DFT results

## crystalline Hf/Al₂O₃ interface, with 2 interfacial O atoms per nm²
r2SCAN results
remark: a learned potential made the glass
metal work function after separation from the dielectric: 4.107 eV
unrelaxed work of separation: 3.388 J m⁻²

## crystalline WZn/Al₂O₃ interface, with 2 interfacial O atoms per nm²
r2SCAN results
remark: a learned potential made the glass
metal work function after separation from the dielectric: 5.067 eV
unrelaxed work of separation: 2.188 J m⁻²

## TcSi₃/HfO₂ interface
r2SCAN results
remark: a learned potential made the glass
metal work function after separation from the dielectric: 4.73 eV
unrelaxed work of separation: 1.80 J m⁻²

## Ni₃Mo/ZrO₂ interface
r2SCAN results
remark: a learned potential made the glass
metal work function after separation from the dielectric: 4.46 eV
unrelaxed work of separation: 2.07 J m⁻²

## largely disordered La₃Ta/ZrO₂ interface
r2SCAN results
remark: a learned potential made the glass
metal work function after separation from the dielectric: 2.805 eV
unrelaxed work of separation: 4.120 J m⁻²

## largely disordered CaRu/ZrO₂ interface, with 7 interfacial O atoms per nm²
r2SCAN results
remark: a learned potential made the glass
metal work function after separation from the dielectric: 2.976 eV

## crystalline Mo3Ta on amorphous HfSiO4 with 4.5 O/nm² between them
r2SCAN results
remark: a learned potential made the glass
metal work function after separation from the dielectric: 5.002 eV
unrelaxed work of separation: 1.793 J m⁻²